First-principles data

niggliite (PtSn), at 4 GPa by PET-OMAD-S (machine-learned potential) => single-crystal elastic constant C44 67.54 GPa, ν (Hill average) 0.361, polycrystalline longitudinal sound velocity 4.059 km s⁻¹, transverse elastic wave velocity in the polycrystal 1.893 km s⁻¹, Debye temperature from elastic wave velocities 236.1 K
zinc oxide (ZnO), +3.6% biaxial strain in the (0001) plane, other dimensions held by HSE06@PBE => calculated electronic band gap 2.44 eV; vs experiment: unstrained ZnO (wurtzite, P63mc): band gap 3.4 eV (300 K)